Calculated properties

Compound; Space group; Functional; Unit cell volume (Z = 2) [Å³]; Volume per atom [Å³]
ZrPo; P63/mmc; HSE06 hybrid DFT; 102.4; 25.60